Simulation summary

## tetragonal NbEuNaKO$_5$ [P4/nmm, No. 129], (100) surface plane, 8.5 Å film
HSEsol results
surface electron affinity χ: 1.82 eV